Calculated properties

Within PBEsol+SOC, V3PtS3Se5 (P3m1) (remark: another spin order may be lower) is found to have a net magnetic moment per formula unit of 2.80 μB.

InSCl (P21/m, #11) was studied in vdW-DF3-opt2, where its magnetic moment equals 0.00 μB/formula unit.

Hf6Ge (Cm, #8) was studied in DFT (r2SCAN), where its total spin moment equals 0.00 μB per formula unit.

Within DFT (r2SCAN), CoSn2P2O10 (P21/c, #14) (remark: another spin order may be lower) is found to have a magnetic moment of 3.0 μB/formula unit.